Simulation summary

YSnSe (I4/mmm) / r²SCAN+rVV10 / states at Fermi level with spin-orbit coupling 0.38 per eV per atom
Ca₄AuSn₈ (No. 25) / DFT (r2SCAN) / mean Bader charge (Ca) 1.37 e / mean Bader charge (Au) -1.21 e / mean Bader charge (Sn) -0.53 e
Cs2PdC2 (P-3m1) / DFT (r2SCAN) / bulk modulus 32 GPa
CrSnO₄ (No. 14), (111̄) slab, terminated by O over O and Cr₂Sn₂O₄, from the bulk band edges / DFT (r2SCAN) / surface electron affinity 5.90 eV
R-3m CdCl2(0001) on Cmcm Ta3N5(001) / r²SCAN+rVV10 / work of separation 0.336 J/m² / shortest distance across 2.89 Å / interface dipole -0.640 eV
BaV6Se8 (R-3) / r²SCAN + SOC / orbital moments (spins along c, V) -0.031 μB / orbital moments (spins along a, V) -0.017 μB
La₂ZrO₅ (No. 62) / DFT (r2SCAN) / mean Bader charge (La) 2.15 e / mean Bader charge (Zr) 2.64 e / mean Bader charge (O) -1.39 e
cubic thallium bromide (110)/monoclinic ScAl₃N₄(010) [wurtzite (11-20)] heterointerface / r²SCAN+rVV10 with HSE06 band edges / valence offset (film less substrate) 0.223 eV / conduction offset (film less substrate) -2.97 eV
Y₅MgCu₄ (No. 123), (101) slab, terminated by a half layer of YMg over Y / DFT (r2SCAN) / tensile surface stress averaged over directions 0.7 N/m
Ti₂InN MAX phase / r²SCAN+DMFT at 600 K with no U on the anions, paramagnetic, from the conductivity under 0.5 eV / plasma energy of the conductivity under 0.5 eV by DMFT 3.79 eV
ordered Rb₀.₂₅K₀.₇₅Cl (No. 221) / r²SCAN+rVV10 / nearest neighbours (K–Cl) 3.16 Å / nearest neighbours (Rb–Cl) 3.16 Å
Cmcm ScGe2(010) on Fm-3m Cu(111), fit 3 / r²SCAN+rVV10 / work of separation 2.94 J/m² / shortest distance across 2.37 Å / contact potential 0.248 eV
Na₂Ce₂Br₇ (No. 44) / hybrid DFT (HSE06) / theoretical least direct gap 1.19 eV
NiB (nickel monoboride) (No. 63), -3% uniaxial strain along [010] / hybrid DFT (HSE06) / lowest optical phonon at the zone centre (negative if imaginary) 211.7 cm⁻¹
C₈H₁₂P₄ (No. 2) / SCAN+rVV10 (remark: doubtful) / mean electron effective mass 2.32 electron masses
CaPtNiGa₂ (No. 119) / SevenNet-l3i5 (machine-learned potential) (remark: doubtful: it relaxed to a cell whose proportions differ from the given one's by over 8%) / volume 18.3 Å³ per atom